DFT results

We ran DFT (r2SCAN) on Au3Si [Pmmn] and found that its ΔHf is 0.0 eV/atom.

We ran vdW-DF-cx on Sr2Bi2O7 [C2/m] (on the lattice of Ba2Bi2O7) and found that its orientationally averaged effective hole mass (harmonic average) is 2.431 m₀.